Calculated properties

crystal; space group; theory; result
BaSn5; P6/mmm; vdW-DF-cx; "unit-cell volume (6 atoms) 175.1 Å³; volume per atom 29.18 Å³"
rocksalt HgS; -; PET-OMAD-S (machine-learned potential); cell volume (Z = 4) 161.6 Å³
CaNb2O6; C2/m, no. 12; r²SCAN; "unit cell volume 248.0 Å³; number of atoms in the cell 18; volume per atom 13.78 Å³"
B1 PbS; -; r2SCAN+rVV10; "unit cell volume 209.8 Å³; number of formula units Z 4; volume per atom 26.22 Å³"
Hf2SnC MAX phase; P63/mmc; r²SCAN; conventional cell volume (8 atoms) 138.6 Å³
Pt; -; r²SCAN; "unit cell volume 61.16 Å³; number of atoms in the cell 4"
La2BiO2; Cmcm; r2SCAN+rVV10; volume of the conventional unit cell (Z = 8) 934.4 Å³
Pb2Hf7O16; R-3, no. 148; HSE06; "volume of the conventional unit cell (hexagonal axes) 936.0 Å³; number of atoms in the cell 75; volume per atom 12.48 Å³"